Sc4SnS3 in Cmmm | HISS | unit cell volume 310.1 Å³ | number of formula units Z 2 | volume per atom 19.38 Å³
LaMg8Pd4 in I4/mmm | r2SCAN | unit cell volume (26 atoms) 505.4 Å³
Mg4RhPd in P4/mmm | r2SCAN | unit cell volume 104.0 Å³ | number of atoms in the cell 6
Mg3GaN3 in P4/mmm | TPSS | unit cell volume 84.30 Å³ | number of atoms in the cell 7
In2SeBr4 in I4/mmm | SCAN+rVV10 | unit cell volume (14 atoms) 467.6 Å³ | volume per atom 33.40 Å³
rock-salt HfC in Fm-3m | LDA | unit cell volume (8 atoms) 95.97 Å³ | volume per atom 12.00 Å³
Mg4Ag3Zn in R-3m | r2SCAN | unit cell volume (hexagonal axes) 428.6 Å³ | number of atoms in the cell 24 | volume per atom 17.86 Å³
SbB3N4 in Imm2 | GFN1-xTB (tight binding) | unit cell volume 214.1 Å³ | number of atoms in the cell 16
rock-salt LaN in Fm-3m | PBE+D3(BJ) | unit cell volume 147.6 Å³ | number of formula units Z 4
Al5N3As2 in I4/mmm | PBEsol | unit cell volume 259.9 Å³ | number of atoms in the cell 20
Y2AlCr2F15 in R-3c | r2SCAN | unit cell volume (hexagonal axes, Z = 6) 1660 Å³
LaGaSi in P63/mmc | r2SCAN | unit cell volume 269.9 Å³ | number of atoms in the cell 12
CdIn2Se4 in I422 | optB88-vdW | unit cell volume 392.1 Å³ | number of atoms in the cell 14
double perovskite Ba2InTaO6 | r2SCAN | unit cell volume 572.8 Å³ | number of atoms in the cell 40
Ti3Al2 in R-3m | PET-OMat-S (machine-learned potential) | unit cell volume (hexagonal axes, 15 atoms) 248.4 Å³
enargite-type Cu3PS4 | HSE06 | unit cell volume 281.6 Å³ | number of formula units Z 2 | volume per atom 17.60 Å³
BaV6O11 in P63/mmc | BEEF-vdW | unit cell volume (Z = 2) 398.2 Å³
Sc2CrFeB4 in Pmmn | PBE | unit cell volume (16 atoms) 181.8 Å³
HfCuAl in P-6m2 | PBEsol | unit cell volume 48.13 Å³ | number of formula units Z 1 | volume per atom 16.04 Å³
LiAuO2 in C2/c | SevenNet-0 (machine-learned potential) | unit cell volume (Z = 4) 219.1 Å³
Cu2GeS3 in P31m | PBEsol | unit cell volume (12 atoms) 217.6 Å³
Pb2TiSnO6 in Fm-3m | PBE | unit cell volume 528.5 Å³ | number of atoms in the cell 40
In7NP6 in I-4m2 | PET-MAD-S 1.6+D3(BJ) (machine-learned potential) | unit cell volume 662.2 Å³ | number of atoms in the cell 28 | volume per atom 23.65 Å³
ordered KBaAs0.5P0.5 in P-4m2 | r²SCAN+D3(BJ) | unit cell volume (6 atoms) 225.4 Å³
Ta2VPt in P4/mmm | OFR2 | unit cell volume (Z = 1) 63.54 Å³
ScRuSb in I4/mmm | PBEsol | unit cell volume 232.2 Å³ | number of atoms in the cell 12
ordered Sn0.5Ge0.5 in C2/m | r2SCAN | unit cell volume 459.5 Å³ | number of atoms in the cell 16 | volume per atom 28.72 Å³
MnAl12 in Im-3 | r2SCAN | unit cell volume 414.7 Å³ | number of formula units Z 2
Mg3Cu2Zn2P4 in P-3m1 | PBEsol | unit cell volume 176.5 Å³ | number of atoms in the cell 11
MgSn4N5 in Immm | r2SCAN | unit cell volume 265.3 Å³ | number of formula units Z 2
WC-type VN in P-6m2 | PBEsol | unit cell volume 16.77 Å³ | number of formula units Z 1
AuZn8 in I4/mmm | r2SCAN | unit cell volume 261.2 Å³ | number of atoms in the cell 18